Computed values

OsK<sub>5</sub>O<sub>6</sub> in C2/m was studied in r²SCAN, where its K 3p PDOS per atom integrated over occupied states equals 5.9, its band center ε_3p − E<sub>VBM</sub> of occupied K states equals -13.92 eV, its Os 5d PDOS per atom integrated over occupied states equals 4.8, its band center ε_5d − E<sub>VBM</sub> of occupied Os states equals -6.13 eV, its O 2p PDOS per atom integrated over occupied states equals 5.0 and its band center ε_2p − E<sub>VBM</sub> of occupied O states equals -3.21 eV. Within r²SCAN, Ga<sub>2</sub>PdSc<sub>2</sub> in C2/m is found to have a Sc 3d PDOS per atom integrated over occupied states of 1.7, a centre of gravity of the occupied Sc 3d states with respect to the Fermi energy of -1.62 eV, a Pd 4d PDOS per atom integrated over occupied states of 9.2, a centre of gravity of the occupied Pd 4d states with respect to the Fermi energy of -3.61 eV, a Ga 4s PDOS per atom integrated over occupied states of 1.2 and a centre of gravity of the occupied Ga 4s states with respect to the Fermi energy of -6.50 eV. Within r²SCAN+U+rVV10, MnRe2O8 in C2/m is found to have a Mn 3d PDOS per atom integrated over occupied states of 5.1, a band center ε_3d − E<sub>VBM</sub> of occupied Mn states of -1.85 eV, a Re 5d PDOS per atom integrated over occupied states of 3.9, a band center ε_5d − E<sub>VBM</sub> of occupied Re states of -5.68 eV, an O 2p PDOS per atom integrated over occupied states of 4.7 and a band center ε_2p − E<sub>VBM</sub> of occupied O states of -3.53 eV. Within r²SCAN, Zn<sub>15</sub>Cu<sub>2</sub>Sr<sub>2</sub> in R-3m is found to have a Cu 3d PDOS per atom integrated over occupied states of 9.8, a centre of gravity of the occupied Cu 3d states with respect to the Fermi energy of -2.98 eV, a Zn 3d PDOS per atom integrated over occupied states of 10 and a centre of gravity of the occupied Zn 3d states with respect to the Fermi energy of -7.65 eV. Cu<sub>2</sub>PdBa<sub>2</sub> in C2/m was studied in r²SCAN, where its Ba 5p PDOS per atom integrated over occupied states equals 6.0, its centre of gravity of the occupied Ba 5p states with respect to the Fermi energy equals -13.99 eV, its Pd 4d PDOS per atom integrated over occupied states equals 9.7, its centre of gravity of the occupied Pd 4d states with respect to the Fermi energy equals -2.80 eV, its Cu 3d PDOS per atom integrated over occupied states equals 9.9 and its centre of gravity of the occupied Cu 3d states with respect to the Fermi energy equals -2.74 eV. CeSiI in P-3m1 was studied in r²SCAN+rVV10, where its Ce 5d PDOS per atom integrated over occupied states equals 2.2, its Ce 4f PDOS per atom integrated over occupied states equals 1.2, its centre of gravity of the occupied Ce 4f states with respect to the Fermi energy equals -0.40 eV, its Si 3p PDOS per atom integrated over occupied states equals 2.7, its I 5p PDOS per atom integrated over occupied states equals 5.2 and its centre of gravity of the occupied I 5p states with respect to the Fermi energy equals -3.68 eV. C30H22Br8Cd2N4O12 in P-1 was studied in r²SCAN+rVV10, where its C 2p PDOS per atom integrated over occupied states equals 2.6, its band center ε_2p − E<sub>VBM</sub> of occupied C states equals -5.08 eV, its O 2p PDOS per atom integrated over occupied states equals 4.8, its band center ε_2p − E<sub>VBM</sub> of occupied O states equals -3.76 eV, its Br 4p PDOS per atom integrated over occupied states equals 5.0 and its band center ε_4p − E<sub>VBM</sub> of occupied Br states equals -2.52 eV. Within r²SCAN, Ba2CuGe2O7 in P-421m is found to have a Ba 5p PDOS per atom integrated over occupied states of 5.9, a band center ε_5p − E<sub>VBM</sub> of occupied Ba states of -11.10 eV, a Cu 3d PDOS per atom integrated over occupied states of 9.2, a band center ε_3d − E<sub>VBM</sub> of occupied Cu states of -1.67 eV, a Ge 4s PDOS per atom integrated over occupied states of 0.5 and a band center ε_4s − E<sub>VBM</sub> of occupied Ge states of -7.46 eV. LiN<sub>4</sub>H<sub>12</sub>B in Pca2<sub>1</sub> was studied in r²SCAN+rVV10, where its B 2p PDOS per atom integrated over occupied states equals 2.8, its band center ε_2p − E<sub>VBM</sub> of occupied B states equals -0.84 eV, its N 2p PDOS per atom integrated over occupied states equals 3.9, its band center ε_2p − E<sub>VBM</sub> of occupied N states equals -3.92 eV, its H 1s PDOS per atom integrated over occupied states equals 0.6 and its band center ε_1s − E<sub>VBM</sub> of occupied H states equals -3.68 eV. Within r²SCAN, LaP5O14 in P1 is found to have an O 2p PDOS per atom integrated over occupied states of 5.0 and a band center ε_2p − E<sub>VBM</sub> of occupied O states of -2.98 eV. Within r²SCAN, RhAcSbO in P4/nmm is found to have an Ac 6d PDOS per atom integrated over occupied states of 1.4, a centre of gravity of the occupied Ac 6d states with respect to the Fermi energy of -4.24 eV, an Ac 5f PDOS per atom integrated over occupied states of 0.4, a centre of gravity of the occupied Ac 5f states with respect to the Fermi energy of -3.80 eV, a Rh 4d PDOS per atom integrated over occupied states of 8.4 and a centre of gravity of the occupied Rh 4d states with respect to the Fermi energy of -2.90 eV. Within r²SCAN+U, LaFe<sub>4</sub>Cm<sub>3</sub>O<sub>12</sub> in Pm is found to have a La 5d PDOS per atom integrated over occupied states of 1.2, a band center ε_5d − E<sub>VBM</sub> of occupied La states of -3.12 eV, a La 4f PDOS per atom integrated over occupied states of 0.2, a band center ε_4f − E<sub>VBM</sub> of occupied La states of -2.13 eV, a Fe 3d PDOS per atom integrated over occupied states of 5.7 and a band center ε_3d − E<sub>VBM</sub> of occupied Fe states of -5.56 eV. CeOsGe3 in I4mm was studied in r²SCAN, where its Ce 5d PDOS per atom integrated over occupied states equals 2.1, its centre of gravity of the occupied Ce 5d states with respect to the Fermi energy equals -2.88 eV, its Ce 4f PDOS per atom integrated over occupied states equals 1.2, its centre of gravity of the occupied Ce 4f states with respect to the Fermi energy equals -0.40 eV, its Os 5d PDOS per atom integrated over occupied states equals 7.2 and its centre of gravity of the occupied Os 5d states with respect to the Fermi energy equals -2.69 eV. Within r²SCAN, FeMo in R-3m is found to have a Mo 4d PDOS per atom integrated over occupied states of 5.3, a centre of gravity of the occupied Mo 4d states with respect to the Fermi energy of -2.62 eV, a Fe 3d PDOS per atom integrated over occupied states of 6.7 and a centre of gravity of the occupied Fe 3d states with respect to the Fermi energy of -2.74 eV. Fe3Rh4Ge in P4/mmm was studied in r²SCAN, where its Fe 3d PDOS per atom integrated over occupied states equals 6.4, its centre of gravity of the occupied Fe 3d states with respect to the Fermi energy equals -3.98 eV, its Rh 4d PDOS per atom integrated over occupied states equals 8.4, its centre of gravity of the occupied Rh 4d states with respect to the Fermi energy equals -3.16 eV, its Ge 4s PDOS per atom integrated over occupied states equals 1.4 and its centre of gravity of the occupied Ge 4s states with respect to the Fermi energy equals -10.17 eV. TiOBr (titanium(III) oxybromide) in Pmmn was studied in r²SCAN+U+rVV10, where its Ti 3d PDOS per atom integrated over occupied states equals 2.2, its band center ε_3d − E<sub>VBM</sub> of occupied Ti states equals -2.89 eV, its O 2p PDOS per atom integrated over occupied states equals 5.0, its band center ε_2p − E<sub>VBM</sub> of occupied O states equals -4.93 eV, its Br 4p PDOS per atom integrated over occupied states equals 5.4 and its band center ε_4p − E<sub>VBM</sub> of occupied Br states equals -3.05 eV. La2SnO2S3 in Pnma was studied in r²SCAN, where its Sn 5p PDOS per atom integrated over occupied states equals 1.7, its band center ε_5p − E<sub>VBM</sub> of occupied Sn states equals -4.68 eV, its O 2p PDOS per atom integrated over occupied states equals 4.7, its band center ε_2p − E<sub>VBM</sub> of occupied O states equals -1.83 eV, its S 3p PDOS per atom integrated over occupied states equals 4.6 and its band center ε_3p − E<sub>VBM</sub> of occupied S states equals -1.82 eV. Within r²SCAN, ZrNb4Ir5 in P4/mmm is found to have a Zr 4d PDOS per atom integrated over occupied states of 3.1, a centre of gravity of the occupied Zr 4d states with respect to the Fermi energy of -2.68 eV, a Nb 4d PDOS per atom integrated over occupied states of 4.2, a centre of gravity of the occupied Nb 4d states with respect to the Fermi energy of -2.78 eV, an Ir 5d PDOS per atom integrated over occupied states of 7.9 and a centre of gravity of the occupied Ir 5d states with respect to the Fermi energy of -3.22 eV. Within r²SCAN, Ga<sub>2</sub>Ra in P6/mmm is found to have a Ga 4s PDOS per atom integrated over occupied states of 1.2, a centre of gravity of the occupied Ga 4s states with respect to the Fermi energy of -6.22 eV, a Ga 4p PDOS per atom integrated over occupied states of 2.5 and a centre of gravity of the occupied Ga 4p states with respect to the Fermi energy of -2.19 eV. AlCo<sub>2</sub>Y<sub>2</sub> in C2/c was studied in r²SCAN, where its Y 4d PDOS per atom integrated over occupied states equals 2.1, its centre of gravity of the occupied Y 4d states with respect to the Fermi energy equals -2.03 eV, its Co 3d PDOS per atom integrated over occupied states equals 7.9, its centre of gravity of the occupied Co 3d states with respect to the Fermi energy equals -1.76 eV, its Al 3p PDOS per atom integrated over occupied states equals 2.4 and its centre of gravity of the occupied Al 3p states with respect to the Fermi energy equals -2.39 eV. PbSi<sub>7</sub>P<sub>10</sub> in P1 was studied in r²SCAN, where its Pb 6s PDOS per atom integrated over occupied states equals 1.9, its band center ε_6s − E<sub>VBM</sub> of occupied Pb states equals -6.98 eV, its Pb 6p PDOS per atom integrated over occupied states equals 1.7, its band center ε_6p − E<sub>VBM</sub> of occupied Pb states equals -2.41 eV, its Si 3p PDOS per atom integrated over occupied states equals 2.5 and its P 3p PDOS per atom integrated over occupied states equals 3.7. CoMnNbHf in F-43m was studied in r²SCAN, where its Hf 5d PDOS per atom integrated over occupied states equals 3.2, its centre of gravity of the occupied Hf 5d states with respect to the Fermi energy equals -2.41 eV, its Nb 4d PDOS per atom integrated over occupied states equals 4.3, its centre of gravity of the occupied Nb 4d states with respect to the Fermi energy equals -2.44 eV, its Mn 3d PDOS per atom integrated over occupied states equals 6.0 and its centre of gravity of the occupied Mn 3d states with respect to the Fermi energy equals -1.44 eV. FeMg<sub>2</sub>AsO<sub>6</sub> in R3 was studied in r²SCAN+U, where its Fe 3d PDOS per atom integrated over occupied states equals 5.7, its band center ε_3d − E<sub>VBM</sub> of occupied Fe states equals -5.53 eV, its As 4s PDOS per atom integrated over occupied states equals 0.6, its band center ε_4s − E<sub>VBM</sub> of occupied As states equals -9.41 eV, its As 4p PDOS per atom integrated over occupied states equals 1.1 and its band center ε_4p − E<sub>VBM</sub> of occupied As states equals -5.40 eV. YAgKCl<sub>5</sub> in C2/c was studied in r²SCAN+rVV10, where its K 3p PDOS per atom integrated over occupied states equals 6.0, its band center ε_3p − E<sub>VBM</sub> of occupied K states equals -12.14 eV, its Ag 4d PDOS per atom integrated over occupied states equals 9.9, its band center ε_4d − E<sub>VBM</sub> of occupied Ag states equals -1.44 eV, its Y 4d PDOS per atom integrated over occupied states equals 1.6 and its Cl 3p PDOS per atom integrated over occupied states equals 5.5. TaAm<sub>2</sub>ScO<sub>7</sub> in Imma was studied in r²SCAN, where its Ta 5d PDOS per atom integrated over occupied states equals 2.3, its band center ε_5d − E<sub>VBM</sub> of occupied Ta states equals -6.10 eV, its O 2p PDOS per atom integrated over occupied states equals 4.9 and its band center ε_2p − E<sub>VBM</sub> of occupied O states equals -4.44 eV. AuAg<sub>14</sub>Pd in Amm2 was studied in r²SCAN, where its Pd 4d PDOS per atom integrated over occupied states equals 9.6, its centre of gravity of the occupied Pd 4d states with respect to the Fermi energy equals -2.15 eV, its Ag 4d PDOS per atom integrated over occupied states equals 9.9, its centre of gravity of the occupied Ag 4d states with respect to the Fermi energy equals -4.68 eV, its Au 5d PDOS per atom integrated over occupied states equals 9.8 and its centre of gravity of the occupied Au 5d states with respect to the Fermi energy equals -4.27 eV. Within r²SCAN, Rh<sub>2</sub>LaBa<sub>3</sub>O<sub>9</sub> in P-3m1 is found to have a Ba 5p PDOS per atom integrated over occupied states of 5.9, a centre of gravity of the occupied Ba 5p states with respect to the Fermi energy of -11.80 eV, a La 5d PDOS per atom integrated over occupied states of 1.4, a centre of gravity of the occupied La 5d states with respect to the Fermi energy of -3.48 eV, a La 4f PDOS per atom integrated over occupied states of 0.3 and a centre of gravity of the occupied La 4f states with respect to the Fermi energy of -2.53 eV. GaPOS3 in P1 was studied in r²SCAN, where its Ga 4s PDOS per atom integrated over occupied states equals 0.9, its band center ε_4s − E<sub>VBM</sub> of occupied Ga states equals -7.54 eV, its Ga 4p PDOS per atom integrated over occupied states equals 1.1, its band center ε_4p − E<sub>VBM</sub> of occupied Ga states equals -3.99 eV, its P 3p PDOS per atom integrated over occupied states equals 1.6 and its band center ε_3p − E<sub>VBM</sub> of occupied P states equals -5.23 eV. Ni<sub>7</sub>La<sub>3</sub>B<sub>2</sub> in R-3m was studied in r²SCAN, where its La 5d PDOS per atom integrated over occupied states equals 2.5, its centre of gravity of the occupied La 5d states with respect to the Fermi energy equals -2.78 eV, its La 4f PDOS per atom integrated over occupied states equals 0.3, its centre of gravity of the occupied La 4f states with respect to the Fermi energy equals -2.02 eV, its Ni 3d PDOS per atom integrated over occupied states equals 8.8 and its centre of gravity of the occupied Ni 3d states with respect to the Fermi energy equals -2.27 eV. Within r²SCAN, IrRu<sub>4</sub>Zr<sub>5</sub> in P4/mmm is found to have a Zr 4d PDOS per atom integrated over occupied states of 2.9, a centre of gravity of the occupied Zr 4d states with respect to the Fermi energy of -3.19 eV, a Ru 4d PDOS per atom integrated over occupied states of 7.4, a centre of gravity of the occupied Ru 4d states with respect to the Fermi energy of -2.95 eV, an Ir 5d PDOS per atom integrated over occupied states of 8.0 and a centre of gravity of the occupied Ir 5d states with respect to the Fermi energy of -3.65 eV. Within r²SCAN+U, Na2NpBr6 in P42/mnm is found to have a Np 6d PDOS per atom integrated over occupied states of 2.2, a Np 5f PDOS per atom integrated over occupied states of 3.8, a band center ε_5f − E<sub>VBM</sub> of occupied Np states of -1.11 eV, a Br 4p PDOS per atom integrated over occupied states of 5.4 and a band center ε_4p − E<sub>VBM</sub> of occupied Br states of -1.29 eV. Al<sub>8</sub>Mn<sub>4</sub>Gd in I4/mmm was studied in r²SCAN, where its Al 3p PDOS per atom integrated over occupied states equals 2.3 and its centre of gravity of the occupied Al 3p states with respect to the Fermi energy equals -3.56 eV.